DFT results

crystal & symmetry & functional & remark & E_form [eV atom⁻¹] & measured \\
\hline
CuCm4O7 & C2/m & r²SCAN & - & -3.04 & - \\
Co4Ni & Immm & vdW-DF-cx & doubtful: it includes the strain energy of another functional's geometry & 0.02 & - \\
Nb2IrGa3 & R-3m & GGA-PBEsol & - & -0.43 & - \\
MgAu6 & P4/mmm & r²SCAN & - & -0.17 & - \\
LaSmSiO5 & P21/c & r²SCAN & - & -3.59 & - \\
Pb2CdS2Se & C2 & PET-MAD-S 1.6 (machine-learned potential) & - & -0.68 & - \\
HfSi & Fm-3m & MS-PBEl & - & -0.47 & HfSi (Pnma): formation enthalpy = -142 kJ/mol, or -0.737 eV/atom (298 K) \\
Cs4SCl2 & Cmmm & r2SCAN+rVV10 & - & -1.78 & - \\
HoGa2 & P6/mmm & r²SCAN & - & -0.75 & - \\
Mg6In5Ga & C2/m & r²SCAN & - & -0.10 & - \\
AgCuIn2Se3S & P1 & HSE & - & -0.57 & - \\
K2CoP & Amm2 & GGA-PBEsol & - & -0.11 & - \\
Hf2CoZn & P4/mmm & r²SCAN & - & -0.27 & - \\
Sr2Zn3In4Ga & P-4m2 & r²SCAN & - & -0.39 & - \\
BaFeI4 & I4122 & r2SCAN+U+rVV10 & - & -1.18 & - \\
Y4IrAl12 & Im-3m & r²SCAN & - & -0.59 & - \\